1. Cs4Rb3NaH8 in #166: r²SCAN+rVV10 electron effective mass in the ab plane 0.46 m0, electron effective mass along [001] 0.57 m0
2. iron(III) tantalate in #30: r²SCAN+U me* along b 4.6 m0, me*[100] 21 m0
3. CaLa2SnO6 in #146: r2SCAN meta-GGA electron effective mass in the ab plane 0.92 m0, electron effective mass along [001] 0.59 m0
4. Mg4FeO5 in #2: r²SCAN+U me*[100] 3.4 m0